cubic PtSrGe [P213]
functional: r2SCAN
density of electronic states at εF: 0.18 per eV per atom

monoclinic Cd2SO6H2 [C2/c], hole transport
functional: r2SCAN+SOC
absolute Seebeck coefficient S(T = 300 K) at doping level N = 1e+18 cm⁻³: 624 μV K⁻¹
absolute Seebeck coefficient S(T = 300 K) at doping level N = 1e+19 cm⁻³: 426 μV K⁻¹
absolute Seebeck coefficient S(T = 300 K) at doping level N = 1e+20 cm⁻³: 236 μV K⁻¹
absolute Seebeck coefficient S(T = 300 K) at doping level N = 1e+21 cm⁻³: 89 μV K⁻¹

LaAuAl5 [P4/mmm]
functional: r2SCAN
5d-projected local density of states at the Fermi level per eV per lanthanum atom: 0.33
4f-projected local density of states at the Fermi level per eV per lanthanum atom: 0.14
5d-projected local density of states at the Fermi level per eV per gold atom: 0.071
3p-projected local density of states at the Fermi level per eV per aluminum atom: 0.19

tetragonal Rh2TiZr3 [P4mm]
functional: r2SCAN
volume per atom: 18.3 A^3/atom

monoclinic CdCu2GeTe3S [Cm], F atom occupying a Te lattice site, 2a site at x = 0.63, y = 0, z = 0.19, growth conditions giving the lowest defect formation energy
functional: r2SCAN+rVV10 with HSE06 band edges
defect formation energy at the valence band maximum (q = +1): 1.13 eV
defect formation energy at the valence band maximum (q = -1): 2.05 eV

monoclinic BiYO2S [P21/m]
functional: r2SCAN
elastic constant C46: -19.1 GPa

monoclinic C2H5BrN6PbS [P21/c]
functional: r2SCAN+rVV10 shifted to the HSE06 gap
energy at which direct absorption first reaches 1 per micrometre: 4.07 eV
computed excess of the optical onset over the energy gap: 0.02 eV
energy at which direct absorption first reaches 10 per micrometre: 4.25 eV
α_dir(589 nm): 0.00 per μm
theoretical maximum power conversion efficiency of a 0.5 μm thick solar cell from direct absorption: 0.0 %

Hf5MnFe4 [P4/mmm]
functional: r2SCAN
unsigned on-site spin magnetic moment (Mn, w/ SOC): 2.95 μB